Task: estimate the DFT-r2SCAN result for Ni3TlO4 (nickel thallium oxide) (space group I4/m, tetragonal).
Answer: total magnetic moment per formula unit 0.00 μB

Q: What does AM05 give for intermetallic U2NiZnSn2 (space group P-6m2, hexagonal) (remark: another spin order may be lower)?
A: The net moment is 4.55 μB/formula unit.

Task: estimate the r²SCAN+rVV10 result for hexagonal Dy(OH)3 (remark: 4f moments left out).
Answer: total spin moment per formula unit 0.00 μB

Q: What does DFT-r2SCAN give for intermetallic TiWCoCu (space group Pm, monoclinic) (remark: another spin order may be lower)?
A: The net magnetic moment is 0.73 μB/formula unit.

Q: What does HSEsol give for FeCuSe3 (iron copper selenide) (space group R-3, rhombohedral)?
A: The net moment per formula unit is 0.00 μB.

Q: What does AM05 give for spinel FeCr2O4?
A: The magnetic moment per formula unit is 1.00 μB.

Task: estimate the r²SCAN+rVV10 result for intermetallic SmPdGa3 (space group I-4m2, tetragonal) (remark: 4f moments left out).
Answer: magnetic moment 0.00 μB/formula unit

Q: What does DFT-r2SCAN give for LaMgCo (space group Cmcm)?
A: The net moment per formula unit is 0.00 μB.

Task: estimate the DFT-PBE result for intermetallic NiBe3 (space group Pm-3m, cubic).
Answer: net magnetic moment 0.00 μB per formula unit

Task: estimate the DFT-r2SCAN result for MnH2 (manganese hydride) (space group Fm-3m, cubic).
Answer: net moment 2.99 μB/formula unit

Task: estimate the PBE+U result for K2CrTa5O15 (potassium chromium tantalum oxide) (space group Cmmm, orthorhombic) (remark: another spin order may be lower).
Answer: net moment 3.0 μB/formula unit

Q: What does DFT-r2SCAN give for Zr2ZnC (zirconium zinc carbide) (space group P6_3/mmc, hexagonal)?
A: The total magnetic moment is 0.00 μB per formula unit.

Task: estimate the DFT-r2SCAN result for Cu6AmO8Cl (space group Fm-3m, cubic).
Answer: total spin moment 6.00 μB per formula unit

Task: estimate the DFT-r2SCAN result for intermetallic Ca2MgTl3 (space group P4/mmm, tetragonal).
Answer: magnetic moment 0.00 μB/formula unit

Task: estimate the DFT-PBEsol result for intermetallic CaMg6Pr (space group P-6m2, hexagonal) (remark: another spin order may be lower).
Answer: magnetic moment per formula unit 2.79 μB

Task: estimate the DFT-r2SCAN result for intermetallic HoMgNi (space group P-62m, hexagonal) (remark: 4f moments left out).
Answer: total magnetic moment per formula unit 0.00 μB

Task: estimate the r²SCAN+rVV10 result for CsKNb2Se6 (cesium potassium niobium selenide) (space group Cm, monoclinic).
Answer: total magnetic moment 0.00 μB per formula unit

Q: What does DFT-PBEsol give for intermetallic Fe3Pt4Ni2 (space group C2/m, monoclinic)?
A: The magnetic moment is 11.17 μB/formula unit.

Task: estimate the DFT-r2SCAN result for Co6Ru2Al17Ge3 (cobalt ruthenium aluminum germanide) (space group Amm2, orthorhombic).
Answer: magnetic moment 0.00 μB/formula unit

Task: estimate the r²SCAN+rVV10 result for K3VO4 (space group I-42m).
Answer: total magnetic moment 0.00 μB/formula unit

Q: What does DFT-r2SCAN give for intermetallic Zr5AlPb3 (space group P6_3/mcm, hexagonal)?
A: The magnetic moment is 0.00 μB per formula unit.

Q: What does DFT-r2SCAN give for intermetallic Ti3Ni2Zn3 (space group P-62m, hexagonal)?
A: The total magnetic moment is 0.00 μB per formula unit.

Task: estimate the WC result for intermetallic MnPdNi2 (space group P4/mmm, tetragonal).
Answer: total magnetic moment per formula unit 4.84 μB

Task: estimate the DFT-r2SCAN result for Rb2TcOF4 (space group Immm, orthorhombic).
Answer: total spin moment per formula unit 0.00 μB

Q: What does r²SCAN+rVV10 give for La4PdNiO8 (space group C2/m) (remark: not the ground state)?
A: The total spin moment is 1.93 μB per formula unit.

Task: estimate the AM05 result for SrCo2As2 (strontium cobalt arsenide) (space group I4/mmm, tetragonal) (remark: other calculations of this phase find no net moment).
Answer: magnetic moment 0.95 μB per formula unit

Task: estimate the DFT-HSE06 result for TiCr2Te6 (titanium chromium telluride) (space group C2/m, monoclinic).
Answer: net magnetic moment 5.48 μB per formula unit

Task: estimate the PBEsol+SOC result for MgLa2FeSe3S3 (space group R3, rhombohedral) (remark: another spin order may be lower).
Answer: net magnetic moment 1.70 μB per formula unit

Task: estimate the DFT-r2SCAN result for Al2CTe (space group Pna2_1, orthorhombic).
Answer: total spin moment per formula unit 0.00 μB

Q: What does BLYP give for Fe3Ge (iron germanide) (space group Pm-3m, cubic)?
A: The magnetic moment per formula unit is 6.46 μB.

Q: What does AM05 give for FeB-type MnB?
A: The magnetic moment is 1.75 μB per formula unit.

Q: What does r²SCAN+rVV10 give for Ho3Er3Ta4B20 (space group Cmmm) (remark: 4f moments left out)?
A: The total spin moment is 0.00 μB per formula unit.